Calculated properties

r2SCAN predicts that RhAsS (P213) (at 300 K) has a lattice thermal conductivity of 29 W/m·K, a κ_lat without phonon-isotope scattering of 29 W/m·K, a lattice thermal conductivity at a grain size of 100 nm of 13 W/m·K, a thermal diffusivity α (lattice only) of 13 mm²/s, a C_V per unit volume of 2.24 MJ/(m³ K) and a heat-capacity-weighted anharmonic phonon linewidth as a percentage of frequency of 0.26. r2SCAN predicts that LiLa2TaO6 (P21/c) (at 300 K) has an a-axis lattice thermal conductivity of 2.3 W/m·K, a lattice thermal conductivity κ_l in the b direction of 1.7 W/m·K and a κ_L along c of 2.3 W/m·K. r2SCAN+rVV10 gives HgCd2Se3 (Cc) (evaluated at temperature T = 300 K) an a-axis lattice thermal conductivity of 0.73 W/m·K, a lattice thermal conductivity κ_l in the b direction of 0.65 W/m·K and a κ_L along c of 0.74 W/m·K. r2SCAN+U predicts that Ca2MnFeO5 (Pnma) (at 300 K) has an a-axis lattice thermal conductivity of 4.2 W/m·K, a lattice thermal conductivity κ_l in the b direction of 4.0 W/m·K and a κ_L along c of 4.6 W/m·K. r2SCAN predicts that RbNaTiO3 (C2/c) (evaluated at temperature T = 300 K) has an a-axis lattice thermal conductivity of 3.3 W/m·K, a lattice thermal conductivity κ_l in the b direction of 2.9 W/m·K and a κ_L along c of 7.1 W/m·K. r2SCAN+rVV10 predicts that La4N2Se3 (C2/c) (evaluated at temperature T = 300 K) has a lattice thermal conductivity of 2.6 W/m·K, a κ_lat without phonon-isotope scattering of 2.6 W/m·K, a lattice thermal conductivity at a grain size of 100 nm of 1.9 W/m·K, a thermal diffusivity α (lattice only) of 1.7 mm²/s, a C_V per unit volume of 1.50 MJ/(m³ K) and a heat-capacity-weighted anharmonic phonon linewidth as a percentage of frequency of 1.4. r2SCAN gives iron disilicide (Cmce) (evaluated at temperature T = 600 K) a lattice thermal conductivity of 13 W/m·K, a κ_lat without phonon-isotope scattering of 13 W/m·K, a lattice thermal conductivity at a grain size of 100 nm of 9.8 W/m·K, a thermal diffusivity α (lattice only) of 4.0 mm²/s, a C_V per unit volume of 3.20 MJ/(m³ K) and a heat-capacity-weighted anharmonic phonon linewidth as a percentage of frequency of 0.73. r2SCAN+U gives AgMnPdO4 (Imma) (evaluated at temperature T = 300 K) a lattice thermal conductivity of 4.6 W/m·K, a κ_lat without phonon-isotope scattering of 4.7 W/m·K, a lattice thermal conductivity at a grain size of 100 nm of 3.5 W/m·K, a thermal diffusivity α (lattice only) of 1.7 mm²/s, a C_V per unit volume of 2.68 MJ/(m³ K) and a heat-capacity-weighted anharmonic phonon linewidth as a percentage of frequency of 2.0. r2SCAN+rVV10 predicts that Ag2BeSnTe4 (I-42m) (at 300 K) has a lattice thermal conductivity of 2.0 W/m·K, a κ_lat without phonon-isotope scattering of 2.0 W/m·K, a lattice thermal conductivity at a grain size of 100 nm of 1.2 W/m·K, a thermal diffusivity α (lattice only) of 1.5 mm²/s, a C_V per unit volume of 1.32 MJ/(m³ K) and a heat-capacity-weighted anharmonic phonon linewidth as a percentage of frequency of 2.8. r2SCAN predicts that europium(II) chloride fluoride (P4/nmm) (evaluated at temperature T = 300 K) has a lattice thermal conductivity of 3.0 W/m·K, a κ_lat without phonon-isotope scattering of 3.0 W/m·K, a lattice thermal conductivity at a grain size of 100 nm of 2.3 W/m·K, a thermal diffusivity α (lattice only) of 1.5 mm²/s, a C_V per unit volume of 2.00 MJ/(m³ K) and a heat-capacity-weighted anharmonic phonon linewidth as a percentage of frequency of 2.6. r2SCAN gives AuRhS2 (C2/c) (evaluated at temperature T = 300 K) an a-axis lattice thermal conductivity of 10 W/m·K, a lattice thermal conductivity κ_l in the b direction of 14 W/m·K and a κ_L along c of 13 W/m·K. r2SCAN+rVV10 gives Sc2CF2 (P-3m1) (evaluated at temperature T = 300 K) a lattice thermal conductivity of 10 W/m·K, a κ_lat without phonon-isotope scattering of 10 W/m·K, a lattice thermal conductivity at a grain size of 100 nm of 8.3 W/m·K, a thermal diffusivity α (lattice only) of 3.8 mm²/s, a C_V per unit volume of 2.73 MJ/(m³ K) and a heat-capacity-weighted anharmonic phonon linewidth as a percentage of frequency of 2.3.